GGA-PBEsol predicts that Ru7Cu (Fm-3m, no. 225) has a conventional cell volume (Z = 4) of 422.7 Å³.